First-principles data

orthorhombic Hg3Se4Zn in #38 by Stillinger-Weber (force field) -> volume of the conventional unit cell (16 atoms) 427.4 Å³, volume per atom 26.71 Å³
Gd3CuO6 in Ia-3 by r2SCAN+U -> volume of the conventional unit cell (Z = 8) 1145 Å³
β-Li3N in P63/mmc by r2SCAN meta-GGA -> volume of the conventional unit cell (Z = 2) 67.48 Å³, volume per atom 8.435 Å³
Ca2SnSiO4I2 in P-1 by r2SCAN+rVV10 -> volume of the conventional unit cell 430.4 Å³, number of atoms in the cell 20
tetragonal Ag2HgSiTe4 in #121 by r2SCAN+rVV10 -> volume of the conventional unit cell 495.7 Å³, number of atoms in the cell 16
Ag4NiZn3 in P4/mmm by r2SCAN+rVV10 -> volume of the conventional unit cell (Z = 1) 118.2 Å³
monoclinic Ca2O8Sn3 in #12 by r2SCAN meta-GGA -> volume of the conventional unit cell (Z = 2) 360.4 Å³
Ga2PAs in P3m1 by DFT (PBE) -> volume of the conventional unit cell 90.37 Å³, number of atoms in the cell 4, volume per atom 22.59 Å³
monoclinic Au2Cs3I in #15 by r2SCAN meta-GGA -> volume of the conventional unit cell 1249 Å³, number of atoms in the cell 24, volume per atom 52.04 Å³
Nb5Si3 in I4/mcm by optB88-vdW -> volume of the conventional unit cell (Z = 4) 521.3 Å³
orthorhombic AlGaGe2Sr2Zn4 in #38 by r2SCAN+SOC -> volume of the conventional unit cell 403.6 Å³, number of atoms in the cell 20, volume per atom 20.18 Å³
orthorhombic HfO2Sn3Zr4 in #69 by MACE-MPA-0 (machine-learned potential) -> volume of the conventional unit cell 803.1 Å³, number of atoms in the cell 40, volume per atom 20.08 Å³
monoclinic B2Ba2CaO6 in #12 by MACE-MPA-0 (machine-learned potential) -> volume of the conventional unit cell 319.0 Å³, number of formula units Z 2
La2Rh2Ag in P2/m by r2SCAN meta-GGA -> volume of the conventional unit cell 118.4 Å³, number of formula units Z 1
hexagonal Al2LaRh3 in #191 by DFT (PBE) -> volume of the conventional unit cell (Z = 1) 106.4 Å³
Li3PTeSe3 in Cm by r2SCAN meta-GGA -> volume of the conventional unit cell (Z = 2) 393.2 Å³